Measured properties

| composition | unit cell volume [Å³], lab-measured |
|---|---|
| PuNi2 (Cu2Mg type, Fd-3m, Z = 8, Ni-rich, X-ray diffraction) | 360.2 |
| Cr2O3 (eskolaite, R-3c, hexagonal axes, Z = 6, natural mineral, about 5% V for Cr) | 290.6 |